Computed values

r2SCAN gives SrTaO3 (I4/mcm) a net moment per formula unit of 0.00 μB.
r²SCAN+U gives Ni2InSnO6 (R3) a net moment per formula unit of 3.0 μB.